Calculated properties

Compound  Symmetry  Method  Result
Ba2PCl  R-3m, #166  PBEsol  unit cell volume (hexagonal axes, Z = 3) 410.1 Å³
vanadium(III) oxychloride  Pmmn, #59  PBE0  volume of the unit cell 110.8 Å³; number of atoms in the cell 6; volume per atom 18.47 Å³